DFT results

compound  space group  functional  result
AuPb2  No. 140  PBE  unit cell volume (Z = 4) 322.9 Å³
BeAlSnP3  No. 44  r²SCAN  unit cell volume 244.2 Å³; number of atoms in the cell 12
MgCdZn2Se4  No. 119  r²SCAN  unit cell volume (16 atoms) 326.7 Å³
Zn2SeS  No. 156  Stillinger-Weber (force field)  unit cell volume 170.6 Å³; number of formula units Z 2; volume per atom 21.33 Å³